BaSrCu2As4 in Amm2
functional: r2SCAN
electronic DOS at the Fermi energy: 0.27 per eV per atom

tetragonal W4Cr3 in I4/mmm
functional: r2SCAN
electronic DOS at the Fermi energy: 0.36 per eV per atom